Calculated properties

| crystal | space group | method | result |
|---|---|---|---|
| CuCo2PdTe6 | P-31m | DFT-r2SCAN | volume of the conventional unit cell (Z = 1) 219.8 Å³; volume per atom 21.98 Å³ |
| C | R-3m | rev-vdW-DF2 | unit cell volume (hexagonal axes) 107.2 Å³; number of atoms in the cell 12 |
| InB3P2As2 | Cm | PET-OMAD-S (machine-learned potential) | volume of the unit cell (Z = 2) 247.8 Å³; volume per atom 15.49 Å³ |
| La2Te5 | Cmcm | r2SCAN+rVV10 | cell volume V 899.1 Å³; number of atoms in the cell 28 |